First-principles data

* MgZnSSe (Cc): HSE06 calculated band gap Eg 3.40 eV